Compound	Space group	Case	Method	Remark	Result
AlInP₂(100) [P4̄m2] [zincblende (110)] on Ba₂ZnN₂(001) [I4/mmm]	-	-	r2SCAN+rVV10	-	work per unit area to separate the interface into two free surfaces 0.687 J m⁻²; smallest cross-interface atomic separation 2.15 Å; potential step due to the interface dipole 2.69 eV
scandium(III) iodate	R3̄	-	r2SCAN+rVV10	-	298 K rms displacement ⟨u_c²⟩^(1/2) of scandium atoms 0.100 Å; u_rms of Sc perpendicular to c at 298 K 0.092 Å; 298 K rms displacement ⟨u_c²⟩^(1/2) of iodine atoms 0.111 Å; u_rms of I perpendicular to c at 298 K 0.096 Å; 298 K rms displacement ⟨u_c²⟩^(1/2) of oxygen atoms 0.121 Å; u_rms of O perpendicular to c at 298 K 0.124 Å
Ti₇Cr	I4/mmm	-	HSE12s	-	near-Fermi-level density of states (DOS, window half-width ≈ 0.2 eV) 1.264 states/eV per atom
glassy ZnSnO (atomic ratio Zn:Sn:O = 20:20:60)	-	vacant oxygen site (Va_O), site-averaged	HSE	this method failed its lab check; a learned potential made the glass	(0/+1) charge transition level above the VBM 2.04 eV; (0/+1) charge transition level below the CBM 0.48 eV; (0/+2) charge transition level above the VBM 2.47 eV; (0/+2) charge transition level below the CBM 0.04 eV